| compound | space group | case | theory | remark | result |
|---|---|---|---|---|---|
| rutile O₂Sn | - | interstitial carbon diffusion, 4+ charge state | r²SCAN | this method missed its lab check | migration barrier (along [0 0 1]) 1.00 eV |
| Ga2O3 | C2/m | Fe migration by the interstitial mechanism, β-phase, charge +2, unpaired electrons: 4 | r²SCAN | - | migration barrier (along [0 1 0]) 0.28 eV; upper bound on the migration barrier (within the (2 0 -1) plane) 1.04 eV; upper bound on the migration barrier (in all three dimensions) 1.19 eV |
| wurtzite GaN | - | interstitial phosphorus diffusion, 3+ charge state | RPA+ on r²SCAN's orbitals | this method missed its lab check | migration barrier (within the (0 0 1) plane) 1.11 eV |
| β-N₄Si₃ | - | interstitial palladium diffusion, neutral charge state | r²SCAN | - | migration barrier (along [0 0 1]) 0.27 eV |
| zinc-blende InP | - | interstitial ruthenium diffusion, neutral charge state, unpaired electrons: 2 | HSE | - | migration barrier (in all three dimensions) 0.49 eV |
| zinc-blende CdTe | - | interstitial tin diffusion, 2+ charge state | HSE | - | migration barrier (in all three dimensions) 0.90 eV |
| rock-salt MgO | - | Vac_Mg-mediated Ga_Mg diffusion, 1- charge state | RPA+ on r²SCAN's orbitals | this method missed its lab check | migration barrier (in all three dimensions) 2.05 eV |
| zinc-blende AsB | - | interstitial titanium diffusion, 1+ charge state, unpaired electrons: 3 | HSE | If the spin changes on the way, to 1 unpaired electrons, the barrier in r2SCAN could be as low as 2.75 eV; If the spin changes on the way, to 1 unpaired electrons, the barrier in HSE06 could be as low as 2.76 eV; this method missed its lab check | migration barrier (in all three dimensions) 3.40 eV |
| zinc-blende AsGa | - | interstitial molybdenum diffusion, neutral charge state | HSE | If the spin changes on the way, to 4 unpaired electrons, the barrier in r2SCAN could be as low as 1.26 eV; If the spin changes on the way, to 4 unpaired electrons, the barrier in HSE06 could be as low as 1.27 eV; If the spin changes on the way, to 2 unpaired electrons, the barrier in r2SCAN in the smaller cell could be as low as 1.69 eV | migration barrier (in all three dimensions) 2.16 eV |
| hexagonal BN | - | interstitial bromine diffusion, 1+ charge state | RPA+ on HSE06's orbitals | this method missed its lab check | migration barrier (within the (0 0 1) plane) 0.19 eV |
| AlAs | - | Au migration by the interstitial mechanism, zinc-blende, charge +1 | RPA+ on r²SCAN's orbitals | - | migration barrier (in all three dimensions) 0.22 eV |
| θ-Al₂O₃ | - | Vac_O-mediated N_O diffusion, 1+ charge state | HSE | r2SCAN's value in the smaller cell, where this and the later corrections are taken, differs from the larger cell's by 0.28 eV; this method missed its lab check | migration barrier (along [0 1 0]) 3.03 eV |
| zircon-type HfO₄Si | - | interstitial nickel diffusion, neutral charge state | r²SCAN | - | migration barrier (along [0 0 1]) 0.17 eV; upper bound on the migration barrier (in all three dimensions) 2.38 eV |
| LiTaO3 | R3c | Pd migration by the interstitial mechanism, rhombohedral, charge +2, unpaired electrons: 2 | r²SCAN | If the spin changes on the way, to 0 unpaired electrons, the barrier in r2SCAN could be as low as 1.75 eV; If the spin changes on the way, to 0 unpaired electrons, the barrier in HSE06 could be as low as 1.71 eV | migration barrier (in all three dimensions) 2.25 eV |
| diamond-cubic Si | - | Vac_Si-mediated Se_Si diffusion, neutral charge state, unpaired electrons: 2 | RPA+ on r²SCAN's orbitals | If the spin changes on the way, to 0 unpaired electrons, the barrier in r2SCAN could be as low as 2.00 eV; If the spin changes on the way, to 0 unpaired electrons, the barrier in HSE06 could be as low as 2.01 eV; The program warned of lost_moment; this method missed its lab check | migration barrier (in all three dimensions) 2.06 eV |
| rhombohedral FOY | - | interstitial gallium diffusion, 1+ charge state | r²SCAN | - | migration barrier (within the (0 0 1) plane) 1.52 eV; upper bound on the migration barrier (in all three dimensions) 2.28 eV |
| CaF2 | - | Zn migration by the vacancy mechanism, fluorite-type, on Ca's site, paired with a vacancy of Ca, charge -2 | RPA+ on r²SCAN's orbitals | this method missed its lab check | migration barrier (in all three dimensions) 1.83 eV |
| monoclinic O₂Zr | - | interstitial antimony diffusion, 1- charge state | r²SCAN | - | migration barrier (within the (1 0 0) plane) 1.68 eV; upper bound on the migration barrier (in all three dimensions) 2.37 eV |
| ordered zinc-blende In₀.₅Ga₀.₅As | - | interstitial tungsten diffusion, 2+ charge state, unpaired electrons: 2 | HSE | The search reached its limit of time before it had tried every likely hop, so a lower path is likelier than usual; If the spin changes on the way, to 4 unpaired electrons, the barrier in HSE06 could be as low as 0.90 eV | migration barrier (within the (0 0 1) plane) 1.05 eV |
| tetragonal OSn | - | interstitial palladium diffusion, neutral charge state | HSE | - | migration barrier (within the (0 0 1) plane) 0.63 eV |
| zinc-blende SZn | - | Vac_S-mediated Cl_S diffusion, 3+ charge state | r²SCAN | The guest and the vacancy have formal charges of one sign, so they may repel, and be kept together only by the definition; this method missed its lab check | migration barrier (in all three dimensions) 1.59 eV |
| MoS2 | - | Ni migration by the interstitial mechanism, bulk 2H, charge 0 | r²SCAN | this method missed its lab check | migration barrier (within the (0 0 1) plane) 1.15 eV |
| ordered crystalline GaInO₄Zn | - | interstitial fluorine diffusion, 1- charge state | RPA+ on HSE06's orbitals | this method missed its lab check | migration barrier (along [0 1 0]) 1.07 eV |
| polar orthorhombic HfO₂ | - | interstitial boron diffusion, 1- charge state | RPA+ on HSE06's orbitals | this method missed its lab check | migration barrier (along [1 0 0]) 1.19 eV |
| bulk 2H-S₂W | - | interstitial molybdenum diffusion, 1+ charge state, unpaired electrons: 5 | r²SCAN | r2SCAN's barrier changed by -0.10 eV from the smaller supercell to the larger, so it may not be converged in the cell's size | migration barrier (within the (0 0 1) plane) 0.72 eV |
| 4H-CSi | - | interstitial magnesium diffusion, 2+ charge state | r²SCAN | this method missed its lab check | migration barrier (within the (0 0 1) plane) 2.50 eV |
| In2O3 | - | S migration by the vacancy mechanism, bixbyite, on O's site, paired with a vacancy of O, charge +2 | HSE | this method missed its lab check | migration barrier (in all three dimensions) 2.32 eV |
| wurtzite OZn | - | interstitial copper diffusion, 1+ charge state | HSE | this method missed its lab check | migration barrier (within the (0 0 1) plane) 0.34 eV |
| ilmenite NiO₃Ti | - | interstitial nickel diffusion, ion charge: 2, path: the easiest | HSE06 on a learned potential's paths | - | migration barrier 2.68 eV |
| ordered ferroelectric Hf₀.₅Zr₀.₅O₂ | - | interstitial sodium diffusion, 1+ charge state | RPA+ on HSE06's orbitals | this method missed its lab check | migration barrier (along [1 0 0]) 2.16 eV |
| zinc-blende GaP | - | interstitial zinc diffusion, neutral charge state | RPA+ on HSE06's orbitals | The program warned of gap_may_close | migration barrier (in all three dimensions) 1.12 eV |
| BeP₂ | C2/c | interstitial beryllium diffusion, ion charge: 2, path: the easiest | r²SCAN on a learned potential's paths | - | migration barrier 0.55 eV |